monoclinic Li5CSe2 (space group C2/m, monoclinic)
functional: PBEsol
cell volume V (Z = 4): 514.6 Å³
volume per atom: 16.08 Å³